Zr3Au4Ge4 (space group Pm) by DFT (r2SCAN) => electronic DOS at the Fermi energy 0.18 per eV per atom
Co₃WTi₄ (space group P4/mmm) by DFT (r2SCAN) => electronic DOS at the Fermi energy 0.62 per eV per atom
ZnPt₅V₄ (space group P4/mmm) by DFT (r2SCAN) => electronic DOS at the Fermi energy 0.64 per eV per atom
Cr3Ni7 (space group C2/m) by DFT (r2SCAN) => electronic DOS at the Fermi energy 1.13 per eV per atom
Ga₂CrMo₃C₂ (space group P3m1) by DFT (r2SCAN) => electronic DOS at the Fermi energy 0.40 per eV per atom
GaCu₂Ca₂ (space group Immm) by DFT (r2SCAN) => electronic DOS at the Fermi energy 0.42 per eV per atom
LaPdGaGe2 (space group I-4m2) by DFT (r2SCAN) => electronic DOS at the Fermi energy 0.22 per eV per atom
RhCrV₆ (space group Cmmm) by DFT (r2SCAN) => electronic DOS at the Fermi energy 0.70 per eV per atom